[DFT (r2SCAN)] ternary skutterudite Co2Ge3Te3: occupation n_3d per Co atom = 8.0, occupied Co 3d band center relative to the valence band maximum = -1.73 eV, occupation n_4s per Ge atom = 1.6, occupied Ge 4s band center relative to the valence band maximum = -8.01 eV, occupation n_4p per Ge atom = 2.6, occupied Ge 4p band center relative to the valence band maximum = -3.17 eV
[r2SCAN+rVV10] orthorhombic Bi3GaSe6 (Cmc2_1): second-order elastic constant C44 = 14.6 GPa, second-order elastic constant C55 = 16.8 GPa, second-order elastic constant C66 = 12.9 GPa